crystal, symmetry, method, bulk modulus [GPa]
La2NOCl, P3m1, DFT-r2SCAN, 71
C12H22N10O8, P-1, r2SCAN+rVV10, 23
MgCr3S6O24, R3, r2SCAN+U, 59
Ag2Pd9Y, P4/mmm, DFT-r2SCAN, 151